Calculated properties

| formula | symmetry | case | functional | result |
|---|---|---|---|---|
| HfTiV2Se8 | C2/m | - | PBEsol+DMFT | maximum dynamically screened moment of a d shell in the paramagnetic state 1.007 μB; maximum equal-time d-shell moment 2.008 μB; quasiparticle mass enhancement 1.859 |
| W2Ru | P-3m1 | - | PBEsol+DMFT | maximum dynamically screened moment of a d shell in the paramagnetic state 0.160 μB; maximum equal-time d-shell moment 1.542 μB; quasiparticle mass enhancement 1.098 |
| Li3Ti3Ir3SnSi2 | Imm2 | - | PBEsol+DMFT | maximum dynamically screened moment of a d shell in the paramagnetic state 0.060 μB; maximum equal-time d-shell moment 1.596 μB |
| PtPdNi2 | R3m | (11-20) surface, 5.3 Å film | PBEsol+DMFT | maximum dynamically screened moment of a d shell in the paramagnetic state 0.889 μB; maximum equal-time d-shell moment 1.059 μB |
| FePtNi2 | F222 | - | PBEsol+DMFT | maximum dynamically screened moment of a d shell in the paramagnetic state 2.623 μB; maximum equal-time d-shell moment 2.832 μB |
| ZrWMoN2 | Cc | neutral B interstitial, 30-atom cell | PBEsol+DMFT | maximum dynamically screened moment of a d shell in the paramagnetic state 0.119 μB; maximum equal-time d-shell moment 1.730 μB |
| TaVIr2 | P4/mmm | 1 + 1 superlattice | PBEsol+DMFT | maximum dynamically screened moment of a d shell in the paramagnetic state 0.362 μB; maximum equal-time d-shell moment 1.871 μB; quasiparticle mass enhancement 1.219 |
| Fe3Al2Ge | P-3m1 | - | PBEsol+DMFT | maximum dynamically screened moment of a d shell in the paramagnetic state 0.371 μB; maximum equal-time d-shell moment 1.673 μB; quasiparticle mass enhancement 1.488 |
| BeV2O6 | C2 | neutral O vacancy (site 1 of 3), 36-atom cell | PBEsol+DMFT | maximum dynamically screened moment of a d shell in the paramagnetic state 1.915 μB; maximum equal-time d-shell moment 2.252 μB |
| Sc2Ru3Co | R-3m | neutral antisite Sc on the Ru sublattice, 24-atom cell | PBEsol+DMFT | maximum dynamically screened moment of a d shell in the paramagnetic state 0.415 μB; maximum equal-time d-shell moment 1.531 μB |
| D022 VPd3 | I4/mmm | - | PBEsol+DMFT | maximum dynamically screened moment of a d shell in the paramagnetic state 1.074 μB; maximum equal-time d-shell moment 2.208 μB |
| V3FeMn2Ge2N2 | Fmm2 | - | PBEsol+DMFT | maximum dynamically screened moment of a d shell in the paramagnetic state 1.596 μB; maximum equal-time d-shell moment 2.470 μB; quasiparticle mass enhancement 2.530 |
| ZrNi6Sb | P4/mmm | - | PBEsol+DMFT | maximum dynamically screened moment of a d shell in the paramagnetic state 0.066 μB; maximum equal-time d-shell moment 1.022 μB; quasiparticle mass enhancement 1.358 |
| MgRuAgIn | P-42m | - | PBEsol+DMFT | maximum dynamically screened moment of a d shell in the paramagnetic state 0.211 μB; maximum equal-time d-shell moment 1.429 μB; quasiparticle mass enhancement 1.200 |
| HfZrTiS6 | P3m1 | -1.5% uniaxial strain along [11-20] | PBEsol+DMFT | maximum dynamically screened moment of a d shell in the paramagnetic state 0.000 μB; maximum equal-time d-shell moment 1.416 μB |
| TiCrAl6 | P4/mmm | neutral Al vacancy (next to 8 Al and 4 Ti), 32-atom cell | PBEsol+DMFT | maximum dynamically screened moment of a d shell in the paramagnetic state 1.803 μB; maximum equal-time d-shell moment 2.572 μB |
| RhAsS | Pmn21 | - | PBEsol+DMFT | maximum dynamically screened moment of a d shell in the paramagnetic state 0.043 μB; maximum equal-time d-shell moment 1.178 μB |
| Ti2NbCo4Ag | P2/m | - | PBEsol+DMFT | maximum dynamically screened moment of a d shell in the paramagnetic state 0.429 μB; maximum equal-time d-shell moment 1.746 μB; quasiparticle mass enhancement 1.522 |
| CoFe8Pt3 | P2/m | - | PBEsol+DMFT | maximum dynamically screened moment of a d shell in the paramagnetic state 2.116 μB; maximum equal-time d-shell moment 2.552 μB |
| NiAg2CuO4 | P2/m | +1% biaxial strain in the (001) plane, other dimensions held | PBEsol+DMFT | maximum dynamically screened moment of a d shell in the paramagnetic state 1.774 μB; maximum equal-time d-shell moment 1.834 μB |
| Sr2Ni2Ru2Si3Ge | C2 | - | PBEsol+DMFT | maximum dynamically screened moment of a d shell in the paramagnetic state 0.053 μB; maximum equal-time d-shell moment 1.409 μB; quasiparticle mass enhancement 1.104 |
| Ti3Pt5 | P2/m | - | PBEsol+DMFT | maximum dynamically screened moment of a d shell in the paramagnetic state 0.406 μB; maximum equal-time d-shell moment 1.607 μB; quasiparticle mass enhancement 1.274 |
| Ti2MnSe6 | C2/m | - | PBEsol+DMFT | maximum dynamically screened moment of a d shell in the paramagnetic state 3.109 μB; maximum equal-time d-shell moment 3.349 μB |
| K2TiFeO6 | P4mm | substitutional Pb on the Ti site, 1 in 4 | PBEsol+DMFT | maximum dynamically screened moment of a d shell in the paramagnetic state 2.689 μB; maximum equal-time d-shell moment 3.005 μB |